At the HSE06 level, Sc₃Hf₃MnTeSe (P6̄) (remark: doubtful: it includes the strain energy of another functional's geometry) shows an E_f of -0.5 eV per atom.